DFT results

1. K2InPuO6 [Fm-3m]: r2SCAN+U E_above_hull 34 meV atom⁻¹, density 6.16 g/cm^3
2. UO2(O2)·4H2O [C2/c, #15]: r2SCAN+rVV10 E_above_hull 18 meV atom⁻¹, atomization energy per atom 4.30 eV per atom, density 3.90 g/cm^3, DFT+SOC formation energy -1.511 eV per atom [observed: density 3.64 g/cm³ (studtite, calculated from lattice constants, X-ray cell), formation enthalpy -2384.7 kJ/mol for UO4(H2O)4 (298.15 K, precipitation calorimetry)]